Crystal	Symmetry	Theory	Result
Fe<sub>5</sub>O<sub>13</sub>P<sub>3</sub>	P-1, #2	r2SCAN+U	E<sub>hull</sub> 56 meV atom⁻¹; density 3.82 g cm⁻³
KHg2VBr8	P-1	r2SCAN+rVV10	E<sub>hull</sub> 37 meV atom⁻¹; E<sub>coh</sub> per atom 2.56 eV atom⁻¹; density 5.10 g cm⁻³; formation energy with SOC -0.955 eV atom⁻¹